[DFT-r2SCAN] Nb4Fe2In5 (space group P2/m): mean Bader charge (Nb) = 0.71 e, mean Bader charge (Fe) = -0.69 e, mean Bader charge (In) = -0.29 e
[DFT-r2SCAN] Na2Ga2GeS6 (space group Fdd2): mean Bader charge (Na) = 0.88 e, mean Bader charge (Ga) = 1.32 e, mean Bader charge (Ge) = 1.46 e, mean Bader charge (S) = -0.97 e
[DFT-r2SCAN] monoclinic BaTa2O6 (barium metatantalate) (space group C2/m): mean Bader charge (Ba) = 1.68 e, mean Bader charge (Ta) = 2.96 e, mean Bader charge (O) = -1.27 e
[DFT-r2SCAN] triclinic Ca2AgIrO6 (space group P1): mean Bader charge (Ag) = 0.98 e, mean Bader charge (Ca) = 1.61 e, mean Bader charge (Ir) = 2.26 e, mean Bader charge (O) = -1.08 e
[DFT-r2SCAN] orthorhombic AgSn5 (space group Cmmm): mean Bader charge (Ag) = -0.24 e, mean Bader charge (Sn) = 0.05 e
[DFT-r2SCAN] TbCoSi3 (space group I4mm): mean Bader charge (Tb) = 1.59 e, mean Bader charge (Co) = -1.12 e, mean Bader charge (Si) = -0.16 e
[DFT-r2SCAN] monoclinic Zn5Ga7 (space group C2/m): mean Bader charge (Zn) = 0.02 e, mean Bader charge (Ga) = -0.01 e
[DFT-r2SCAN] orthorhombic Ba2Pt2In (space group Immm): mean Bader charge (Ba) = 1.19 e, mean Bader charge (Pt) = -1.18 e, mean Bader charge (In) = -0.01 e
[r2SCAN+U] rhombohedral Fe2SiO4 (iron orthosilicate) (space group R-3): mean Bader charge (Fe) = 1.48 e, mean Bader charge (Si) = 3.30 e, mean Bader charge (O) = -1.56 e
[DFT-r2SCAN] monoclinic Ba2BiV3O11 (space group P2_1/c): mean Bader charge (Ba) = 1.69 e, mean Bader charge (Bi) = 2.08 e, mean Bader charge (V) = 2.23 e, mean Bader charge (O) = -1.11 e
[DFT-r2SCAN] monoclinic Na2AcIrO6 (space group P2_1/c): mean Bader charge (Na) = 0.88 e, mean Bader charge (Ac) = 2.31 e, mean Bader charge (Ir) = 2.47 e, mean Bader charge (O) = -1.09 e
[DFT-r2SCAN] tetragonal Pd14PtZn (space group P4/mmm): mean Bader charge (Pd) = -0.03 e, mean Bader charge (Pt) = -0.23 e, mean Bader charge (Zn) = 0.60 e